Computed values

compound  space group  system  functional  result
Ca(BF4)2  C2/m  electrons  r2SCAN + spin-orbit coupling  highest power factor over relaxation time (300 K) 3.5 ×10¹⁰ W/(m K² s); highest power factor over relaxation time (600 K) 9.3 ×10¹⁰ W/(m K² s); highest power factor over relaxation time (900 K) 15 ×10¹⁰ W/(m K² s)
C2BiO3  C2/m  -2.4% biaxial strain in the (100) plane, other dimensions held  MACE-MPA-0+D3(BJ) (machine-learned potential)  lowest optical phonon at the zone centre (negative if imaginary) 25.87 cm⁻¹
Ba2LaCu4O8  Cmmm  -  r2SCAN  volume 13.9 Å³/atom
La5In  Cmmm  -  r2SCAN  mean Bader charge (La) 0.32 e; mean Bader charge (In) -1.61 e
MgRh7  Fm-3m  -  r2SCAN  bulk modulus 242 GPa
SrMg2I6  C2/m  -  r2SCAN+rVV10  volume 38.2 Å³/atom
Pd3Cu2Au7  Fmmm  -  r2SCAN  states at Fermi level with spin-orbit coupling 0.30 per eV per atom
Sr5Pb3F  I4/mcm  -  r2SCAN  field gradient Vzz (F) 0.53 ×10²¹ V/m²; field gradient's asymmetry (F) 0.00